DFT results

orthorhombic CuNi2SeS2 (space group Cmc2_1, #36); r2SCAN meta-GGA; asymptotic Curie temperature: -227 K
monoclinic Sr3Hf2VO9 (space group C2/m, #12); r2SCAN+U; asymptotic Curie temperature: -25 K
triclinic SrIrF6 (space group P-1, #2); r2SCAN meta-GGA (remark: Some of its fitted couplings may be false, so none of these values can be relied on); asymptotic Curie temperature: 0.23 K
triclinic MoP4O12 (space group P-1, #2); r2SCAN+U; asymptotic Curie temperature: -6.0 K
CuC6O6S2F4·6H2O (space group P-1); r2SCAN+rVV10; asymptotic Curie temperature: 0.094 K
tetragonal Ti2RhGa (space group P4/mmm, #123); r2SCAN meta-GGA; asymptotic Curie temperature: 237 K
(NH4)2Fe(C2O4)Cl3·2H2O (space group P21/m); r2SCAN+U+rVV10; asymptotic Curie temperature: -7.3 K
Sr5Mn2N6 (space group C2/c); r2SCAN meta-GGA; asymptotic Curie temperature: -487 K
tetragonal CoTaWO6 (space group P4_2nm, #102); r2SCAN meta-GGA; asymptotic Curie temperature: -80 K
monoclinic manganese(II) arsenate (space group P2_1/c, #14); r2SCAN+U; asymptotic Curie temperature: -45 K
tetragonal VRh3Zn2 (space group P4/mmm, #123); r2SCAN meta-GGA (remark: With all its spins parallel, the crystal lies 3.2 meV per spin above this order in r2SCAN, which is far more than in the model. So its spins don't follow the model, and none of these values can be relied on); asymptotic Curie temperature: 173 K
triclinic Cd2FeGeO4 (space group P1, #1); r2SCAN+U; asymptotic Curie temperature: -24 K
Rb2MgVF6 (space group Fm-3m); r2SCAN+U; asymptotic Curie temperature: -0.80 K
monoclinic Mg5MnSe6 (space group C2/m, #12); r2SCAN meta-GGA; asymptotic Curie temperature: -39 K
triclinic MgFe4(PO4)4 (space group P-1, #2); r2SCAN+U; asymptotic Curie temperature: -78 K
TlBaFe2Cl8 (space group C2/m); r2SCAN meta-GGA; asymptotic Curie temperature: 12 K
FrNiBr3 (space group P63/mmc); r2SCAN+U+rVV10; asymptotic Curie temperature: -23 K
monoclinic CoPdP2O7 (space group C2, #5); r2SCAN+U; asymptotic Curie temperature: -20 K
triclinic C14H14CuN8O12 (space group P-1, #2); r2SCAN+rVV10; asymptotic Curie temperature: -0.13 K
rhombohedral CrRh2Pd (space group R-3m, #166); r2SCAN meta-GGA; asymptotic Curie temperature: -1270 K
orthorhombic Sc3CuAl (space group Cmcm, #63); r2SCAN meta-GGA; asymptotic Curie temperature: 427 K
CrAsO4 (space group Pnma); r2SCAN+U; asymptotic Curie temperature: 11 K